We ran DFT (PBEsol) on TiUPa [No. 187] and found that its crystallographic density Dx is 15.03 g/cc, its formation energy with respect to competing phases is 31 meV per atom and its total density of states (TDOS) at EF is 1.07 per eV per atom.
We ran DFT (r2SCAN) on Sn7InAg24 [No. 44] and found that its crystallographic density Dx is 9.78 g/cc, its formation energy with respect to competing phases is 16 meV per atom, its atomisation energy per atom is 2.93 eV/atom and its total density of states (TDOS) at EF is 0.25 per eV per atom.
When GeSe [No. 12] is calculated with DFT (r2SCAN), the crystallographic density Dx is 4.26 g/cc, the formation energy with respect to competing phases is 55 meV per atom, the atomisation energy per atom is 3.39 eV/atom and the total density of states (TDOS) at EF is 0.03 per eV per atom. As measured, GeSe (Pnma) has a cohesive energy of 642 kJ/mol (heats of formation). As measured, GeSe (orthorhombic, Pnma) has a density of 5.52 g/cm³.
We ran DFT (r2SCAN) on rock-salt PbTe and found that its crystallographic density Dx is 7.96 g/cc, its formation energy with respect to competing phases is -297 meV per atom and its atomisation energy per atom is 3.05 eV/atom. In the lab, it shows a density of 8.219 g/cm³ (NaCl-type) and a cohesive energy of 465 kJ/mol (heats of formation).
When a-Hf0.81Mg0.19O0.924N0.591 is calculated with r2SCAN+rVV10 (remark: a learned potential made the glass), the dens. is 9.069 g/cc, the Young's modulus (Y) is 161.039 GPa, the average number of nearest neighbors per cation is 5.786, the mean bond length is 2.126 Å and the energy of formation is -2.791 eV/atom.
We ran DFT (r2SCAN) on Ni2UGe2 [No. 139] and found that its crystallographic density Dx is 10.3 g/cc.
We ran DFT (r2SCAN) on Ti4Si2N7 [No. 164] and found that its crystallographic density Dx is 4.43 g/cc, its formation energy with respect to competing phases is 61 meV per atom, its atomisation energy per atom is 6.35 eV/atom and its total density of states (TDOS) at EF is 0.25 per eV per atom.
When W2YbKO8 [No. 15] is calculated with DFT (r2SCAN), the crystallographic density Dx is 7.59 g/cc.
When Rh4YMg [No. 216] is calculated with DFT (r2SCAN), the crystallographic density Dx is 8.677 g/cc, the average nearest-neighbor distance ⟨dNN⟩ is 2.752 Å, the unit-cell parameter a is 7.379 Å and the mean distance between the yttrium site and the 16 closest atoms is 3.094 Å.
We ran DFT (r2SCAN) on WMgN2 [No. 11] and found that its crystallographic density Dx is 9.82 g/cc, its formation energy with respect to competing phases is 240 meV per atom, its atomisation energy per atom is 5.65 eV/atom and its total density of states (TDOS) at EF is 0.23 per eV per atom.
We ran DFT (r2SCAN) on Fe2Mn5S8 [No. 8] and found that its crystallographic density Dx is 3.32 g/cc, its formation energy with respect to competing phases is 32 meV per atom and its atomisation energy per atom is 4.17 eV/atom.
When In2RhY [No. 63] is calculated with DFT (PBEsol), the crystallographic density Dx is 8.297 g/cc, the average nearest-neighbor distance ⟨dNN⟩ is 2.761 Å, the unit-cell parameter a is 4.334 Å, the cell length b is 10.07 Å, the lattice constant c is 7.734 Å and the Y-site bond distance averaged over the first neighbor shell is 2.856 Å.
When a-Ge5Te52S43 is calculated with r2SCAN+rVV10 (remark: a learned potential made the glass), the mass density ρm is 4.44 g/cc.
We ran DFT (PBEsol) on UFe4Al8 [I4/mmm] and found that its crystallographic density Dx is 6.168 g/cc, its average nearest-neighbor distance ⟨dNN⟩ is 2.553 Å, its unit-cell parameter a is 8.586 Å, its lattice constant c is 4.947 Å and its mean distance between the iron site and the 10 closest atoms is 2.531 Å. In the lab, it shows a density of 5.83 g/cm³ (ThMn12 type) and a = 8.749 Å (ThMn12 type).
We ran DFT (r2SCAN) on Bi2CoZr6 [No. 189] and found that its crystallographic density Dx is 8.57 g/cc, its formation energy with respect to competing phases is -42 meV per atom, its atomisation energy per atom is 5.22 eV/atom and its total density of states (TDOS) at EF is 0.66 per eV per atom.
When YNi2Al [P63/mmc] is calculated with DFT (r2SCAN), the crystallographic density Dx is 5.863 g/cc, the average nearest-neighbor distance ⟨dNN⟩ is 2.516 Å, the unit-cell parameter a is 4.121 Å, the lattice constant c is 8.986 Å and the mean distance between the yttrium site and the 8 closest atoms is 2.897 Å.